Simulation summary

Crystal & Space group & Functional & Electrons' onset of fast impact ionisation by G0W0 [eV] & Theoretical band gap by G0W0, as the ionisation rates use it [eV] & Holes' onset of fast impact ionisation by G0W0 [eV] & Lifetime of electrons 15 eV above the conduction bottom by G0W0 [fs] \\
\hline
Bi$_2$HfO$_4$S & Pc & G0W0 from r2SCAN & 8.4 & 1.98 & 5.6 & 0.81 \\